Calculated properties

## Ti3W(PO4)6 (R3), Al on Ti's site, site 3a at 0 0 0
r2SCAN with HSE06 band edges results
remark: further charges may be stable
zero phonon line (electron capture at charge 0): 2.70 eV
relaxation energy (electron capture at charge 0): 1.16 eV
mean phonon energy (electron capture at charge 0): 91 meV
lower bound on the Huang Rhys factor (electron capture at charge 0): 12.8
classical barrier to nonradiative capture (electron capture at charge 0): 0.51 eV
emission peak if radiative (electron capture at charge 0): 1.54 eV

## Ag2BeSiS4 (I-4), S antisite on the Si site
r2SCAN with HSE06 band edges results
zero phonon line (electron capture at charge 0): 1.85 eV
relaxation energy (electron capture at charge 0): 0.86 eV
emission peak if radiative (electron capture at charge 0): 0.99 eV
emission width at 300 K (electron capture at charge 0): 0.52 eV

## TaI2Cl3 (P-1), Mo-on-Ta substitution
r2SCAN+rVV10 with HSE06 band edges results
zero phonon line (hole capture at charge -1): 1.56 eV
relaxation energy (hole capture at charge -1): 0.26 eV
mean phonon energy (hole capture at charge -1): 28 meV
lower bound on the Huang Rhys factor (hole capture at charge -1): 9.1
classical barrier to nonradiative capture (hole capture at charge -1): 1.66 eV
emission peak if radiative (hole capture at charge -1): 1.30 eV

## C28H16Cu2FeN12 (P-1), H vacancy defect, Wyckoff position 2i (0.17, 0.49, 0.91)
r2SCAN+rVV10 with HSE06 band edges results
zero phonon line (hole capture at charge -1): 1.67 eV
relaxation energy (hole capture at charge -1): 0.50 eV
emission peak if radiative (hole capture at charge -1): 1.17 eV
emission width at 300 K (hole capture at charge -1): 0.40 eV

## InNbO4 (P2/c), V on Nb's site
hybrid DFT (HSE06) results
zero phonon line (hole capture at charge -1): 2.88 eV
relaxation energy (hole capture at charge -1): 0.96 eV
mean phonon energy (hole capture at charge -1): 78 meV
lower bound on the Huang Rhys factor (hole capture at charge -1): 12.3
classical barrier to nonradiative capture (hole capture at charge -1): 0.96 eV
emission peak if radiative (hole capture at charge -1): 1.92 eV

## cubic SrTiO3, Fe-on-Sr substitution
DD-RSH-CAM results
remark: further charges may be stable; The perfect crystal gains by a distortion that a defect or a carrier set off in another calculation, so it is probably unstable at 0 K, and these numbers are for the undistorted form
zero phonon line (hole capture at charge 0): 2.64 eV
relaxation energy (hole capture at charge 0): 1.41 eV
mean phonon energy (hole capture at charge 0): 57 meV
classical barrier to nonradiative capture (hole capture at charge 0): 0.27 eV
emission peak if radiative (hole capture at charge 0): 1.23 eV
emission width at 300 K (hole capture at charge 0): 0.75 eV

## Sr3AlSb3 (Cmce), Sb antisite on the Al site
r2SCAN+rVV10 with HSE06 band edges results
zero phonon line (electron capture at charge +1): 0.67 eV
relaxation energy (electron capture at charge +1): 0.20 eV
mean phonon energy (electron capture at charge +1): 16 meV
lower bound on the Huang Rhys factor (electron capture at charge +1): 11.9
classical barrier to nonradiative capture (electron capture at charge +1): 0.28 eV
emission peak if radiative (electron capture at charge +1): 0.47 eV

## benitoite-type BaSi4O9, Ba vacancy defect
hybrid DFT (HSE06) results
zero phonon line (electron capture at charge -1): 5.22 eV
relaxation energy (electron capture at charge -1): 1.39 eV
mean phonon energy (electron capture at charge -1): 91 meV
lower bound on the Huang Rhys factor (electron capture at charge -1): 15.2
classical barrier to nonradiative capture (electron capture at charge -1): 2.63 eV
emission peak if radiative (electron capture at charge -1): 3.83 eV